1. Cs2AgGaC6 in Amm2: GW (G0W0@r2SCAN) calculated bandgap 5.16 eV
2. NbSe2Cl2 in P-1: DFT-HSE06 calculated min. direct gap 1.93 eV
3. NaSc4Se5 in R3m: DFT-PBEsol average volume per atom 20.8 A^3/atom
4. GePH2 in I41: DFT-HSE06 calculated bandgap 3.81 eV
5. Na2IBr in P4/mmm: PET-OMAD-S (machine-learned potential) GH 10.18 GPa, E_Hill 25.66 GPa, max. Γ phonon freq. (computed cell) 163.9 1/cm, NaI–NaBr mixing energy (Fm-3m endmembers as reference) 19.25 meV/atom, Hill-averaged Poisson ratio 0.261, aggregate compressional wave velocity VP 2.983 km s⁻¹
6. Sn2Pt2S3Se5 in Pm: r2SCAN+rVV10 calculated minimum direct band gap 1.194 eV
7. Sb2Se3 in P-3m1: DFT-HSE06 ΔEf -0.23 eV/atom; vs experiment: Sb2Se3 (orthorhombic, Pnma): formation enthalpy -127 kJ/mol
8. SiH4F2·H2O in P21: r2SCAN+D4 theoretical density 1.24 g cm⁻³